Simulation summary

KBePO4 (Pna21), O vacancy by DD-RSH-CAM (remark: further charges may be stable; From another starting structure this defect rearranged the whole cell, so a lower form exists, its energies are upper limits, and its levels may be wrong) → (2+/+) CTL above the VBM 3.72 eV, (2+/+) CTL below the CBM 6.41 eV, (+/0) CTL above the VBM 4.88 eV, (+/0) CTL below the CBM 5.25 eV
PdSe$_{6}$I$_{2}$(1 0 0) (P$\bar{1}$, triclinic) by r2SCAN+rVV10 → surface energy per unit area 0.19 J m-2
In$_{2}$GaAsPSb (Cm, monoclinic), +2.25% shear strain between [100] and [010] by PET-MAD-S 1.6 (machine-learned potential) → wavenumber of the lowest-lying optical phonon at the Brillouin zone centre (negative if imaginary) 54.43 cm-1
CoPt$_{2}$Cu$_{2}$ (P$\bar{3}$m1, trigonal), +2.4% uniaxial strain along [0001] by r2SCAN meta-GGA → volume 13.4 Å³/atom
AgBiZrS$_{4}$ (Imma, orthorhombic), CB electrons by r2SCAN+SOC (remark: The undoped crystal's own electrons and holes change the coefficient by 10 μV/K or more up to 10¹⁸ per cm³ at 900 K, and the second set's often at heavier doping and lower temperature too. Those values hang on the gap, and on giving electrons and holes the same relaxation time. r2SCAN usually makes a gap too narrow. HSE06 gives these bands a gap of 1.32 eV) → highest power factor normalised by the relaxation time at 300 K 6.3 ×10¹⁰ W/(m K² s), highest power factor normalised by the relaxation time at 600 K 15 ×10¹⁰ W/(m K² s), highest power factor normalised by the relaxation time at 900 K 23 ×10¹⁰ W/(m K² s)
MgGa(HPO4)(PO4)·2H2O (P21) by r2SCAN+rVV10 → density 2.90 g/cm³, energy relative to competing phases 11 meV/atom, cohesive energy per atom 4.73 eV/atom
NaTlCdF$_{6}$ (P4$_{2}$nm, tetragonal) by HSE06 hybrid DFT → calculated E$_{gap}$ 4.61 eV
HfTa$_{3}$Fe$_{8}$ (R3m, rhombohedral) by r2SCAN+SOC → magnetocrystalline anisotropy constant -1.72 MJ/m³, MCA energy -0.22 meV per magnetic atom, magnetization due to electron spin 1.12 T
Nb$_{3}$Ge$_{2}$ (P4/mbm, tetragonal) by phonons alone in r2SCAN, at 300 K → mean free path of conduction electrons at 300 K with the r2SCAN meta-GGA 2.7 nm
Pb2P2O7 (P-1) by r2SCAN meta-GGA → mean net atomic charge of Pb from Bader analysis 1.55 e, mean net atomic charge of P from Bader analysis 3.85 e, mean net atomic charge of O from Bader analysis -1.54 e
Zn$_{2}$Si$_{2}$SbAs$_{3}$(0 0 1) (C2, monoclinic), top layer half a plane of Sb, then Zn by r2SCAN meta-GGA → surface energy per unit area 0.67 J m-2
Sr2Ag4Zn3In (P-4m2) by r2SCAN meta-GGA → N(E$_{F}$) 0.48 per eV per atom